r²SCAN gives Pa2AlC (P6_3/mmc, hexagonal) a formation energy of -0.23 eV/atom.

r2SCAN+rVV10 predicts that a 2D slab of MnSeTe has a formation energy of -0.46 eV/atom.

HSE predicts that an oxygen self-interstitial in ordered Hf0.5Ti0.5O2 (P-1, triclinic) has a (+/2+) defect level above the top of the valence band of 0.97 eV, a (+/2+) defect level below the bottom of the conduction band of 3.98 eV, a (0/+) defect level above the top of the valence band of 1.19 eV, a (0/+) defect level below the bottom of the conduction band of 3.76 eV, a (2-/0) defect level above the top of the valence band of 2.34 eV and a (2-/0) defect level below the bottom of the conduction band of 2.62 eV.

r²SCAN predicts that K2MgCdSb2 (P-4m2) has an effective mass of electrons of 0.16 m0.

r²SCAN predicts that La2Pt6ZnP (Pmmn, orthorhombic) has an abs(CQ) for Zn of 19.7 MHz, a highest zero-field quadrupole resonance frequency of the Zn nuclei of 5.90 MHz, a Vzz at the P nucleus of 0.73 ×10²¹ V/m² and an EFG asymmetry parameter η at the P site of 0.77.

r2SCAN+rVV10 gives CsLiS (P4/nmm) a B0 of 26 GPa.

r²SCAN predicts that Sr3Pd2Pt7 (R-3m, rhombohedral) has a volume-specific absorption cross-section σ_abs/V of a small sphere in H₂O (400–700 nm) of 19 μm²/μm³ and a volume-specific absorption cross-section σ_abs/V of a small sphere in H₂O (700–1350 nm) of 4.3 μm²/μm³.

r²SCAN predicts that ScMn2B2 (I4/mmm, tetragonal) has a Vzz at the Sc nucleus of -1.48 ×10²¹ V/m², an EFG asymmetry parameter η at the Sc site of 0.00, an abs(CQ) for Sc of 7.86 MHz, a highest zero-field quadrupole resonance frequency of the Sc nuclei of 1.69 MHz, a Vzz at the Mn nucleus of 2.66 ×10²¹ V/m² and an EFG asymmetry parameter η at the Mn site of 0.00.